| Crystal | Space group | Functional | N(E_F) [per eV per atom] |
|---|---|---|---|
| monoclinic Sc₂Pt₂InGa₃ | Cm | r²SCAN | 0.35 |
| SrNiSn3 | Pmn21 | r²SCAN | 0.35 |
| orthorhombic YbIrGe | Pnma | r²SCAN | 1.57 |
| monoclinic Rh₆CuZn | C2/m | r²SCAN | 0.79 |
| HfTi3 | Pmmn | r²SCAN | 0.84 |
| tetragonal Y₃Cu₂Au | P4/mmm | r²SCAN | 0.53 |
| monoclinic Ca₂PtGaO₆ | P2₁/c | r²SCAN | 0.42 |
| tetragonal CrNi₁₅Cu₄ | P4/mmm | r²SCAN | 0.89 |
| monoclinic Mg₈RhZn₂ | C2/m | r²SCAN | 0.36 |
| tetragonal YPdIn₅ | P4/mmm | r²SCAN | 0.40 |
| MgTi2S4 | C2/m | r²SCAN | 0.25 |
| tetragonal CaLa₂SbN | P4/mmm | r2SCAN+rVV10 | 0.62 |
| monoclinic Pr₈C₈Cl₅ | P2₁/c | r²SCAN | 0.25 |
| V4Mn3Ga | Pmmm | r²SCAN | 0.63 |
| orthorhombic La₃MgO | Imm2 | r2SCAN+rVV10 | 0.96 |
| Hf2Ni6Ge | P-3m1 | r²SCAN | 0.61 |